Q: What does r2SCAN meta-GGA give for Cr$_4$Mn$_2$Zn$_3$N$_3$ in C2/c?
A: The plasma frequency is 2.09 eV, the rms Fermi velocity is 2.61 ×10⁵ m/s, the resistivity times mean free path is 36.9 ×10⁻¹⁶ Ω m², the lowest plasma frequency is 0.41 eV, the highest plasma frequency is 2.58 eV and the resistivity times mean free path along best axis is 24.9 ×10⁻¹⁶ Ω m².

Task: estimate the r2SCAN meta-GGA result for La$_2$NiPt$_4$Si$_3$ in P$\bar{4}$m2.
Answer: plasma frequency 3.81 eV, rms Fermi velocity 3.78 ×10⁵ m/s, resistivity times mean free path 14.1 ×10⁻¹⁶ Ω m², lowest plasma frequency 1.96 eV, highest plasma frequency 4.46 eV and resistivity times mean free path along best axis 10.6 ×10⁻¹⁶ Ω m²